DFT results

Crystal, Symmetry, Theory, Remark, Result
MnSn2, P4/mmm, TM, not the ground state, net magnetic moment per formula unit 3.09 μB
BaNiH3, P63/mmc, r2SCAN, the magnetic order is undecided, total spin moment per formula unit 0.00 μB
Fe2Pd3Ni, C2/m, SOGGA11, another spin order may be lower, total spin moment per formula unit 7.75 μB
Mg2PdCu3, P63/mmc, r2SCAN, -, total spin moment per formula unit 0.00 μB
Er2RhPdH, P4/mmm, r2SCAN, 4f moments left out, magnetic moment per formula unit 0.00 μB
TlIn5S8, C2/m, r2SCAN, -, total magnetic moment per formula unit 0.00 μB
CaCu3SnTc3O12, P21/m, r²SCAN+U, the magnetic order is undecided, magnetic moment 3.0 μB per formula unit
Pb3Fe2O4Cl2, I4/mmm, BEEF-vdW, another spin order may be lower, net magnetic moment 7.29 μB/formula unit
FeB-type ZrGe, -, r²SCAN+rVV10, -, magnetic moment per formula unit 0.00 μB
Sr2Ce4Rh11, P-3m1, PBE, -, total magnetic moment per formula unit 0.00 μB
monoclinic CuO, C2/c, revTPSS, in its own antiferromagnetic order, magnetic moment 0.00 μB/formula unit
Mn2ZrTiO6, R3, PBEsol, not the ground state, total magnetic moment per formula unit 10.0 μB
WMo3BC3, P-6m2, r2SCAN, -, magnetic moment 0.00 μB/formula unit
SrCuSn2, Cmcm, PBE, -, magnetic moment per formula unit 0.00 μB
Ba3NiO4, I4/mmm, r²SCAN+U, the magnetic order is undecided, total spin moment 2.0 μB per formula unit
Cu3B4S8, P-4, PBE, -, magnetic moment per formula unit 0.00 μB